Computed values

With GAM, we obtain for orthorhombic YLu2TaO7 (Cmcm) (remark: doubtful) a mean electron mass of 1.56 m_e. With r2SCAN+rVV10, we obtain for Ba2SmInTe5 (Cmc21) a mean electron mass of 0.26 m_e. Calculations on rhombohedral Al7N2P4As (R3m) with DFT-HSE06 yield a mean electron mass of 0.20 m_e. With DFT-r2SCAN, we obtain for rhombohedral Ca2NF (R-3m) a mean electron mass of 0.50 m_e. With DFT-PBEsol, we obtain for orthorhombic Cs2Li4BiSb (Pmm2) a mean electron mass of 0.18 m_e. With PBEsol+U, we obtain for orthorhombic Cu2MnHfS4 (Fmm2) a mean electron mass of 0.58 m_e. Calculations on cubic Gd2Ti2O7 (Fd-3m) with DFT-r2SCAN yield a mean electron mass of 1.30 m_e. Calculations on trigonal Al2NP (P3m1) with DFT-r2SCAN (remark: doubtful: the gap is so narrow that the bands may be inverted) yield a mean electron mass of 0.23 m_e. With DFT-r2SCAN, we obtain for rhombohedral CdHgZn5Te7 (R3m) a mean electron mass of 0.09 m_e. Calculations on monoclinic GeSi3C3Sn (Cm) with DFT-r2SCAN (remark: doubtful: the gap is so narrow that the bands may be inverted) yield a mean electron mass of 0.23 m_e. Calculations on rhombohedral Bi2CdPtO6 (R3) with DFT-r2SCAN yield a mean electron mass of 0.65 m_e. With r2SCAN+U, we obtain for trigonal PbCrReO6 (P312) a mean electron mass of 1.90 m_e.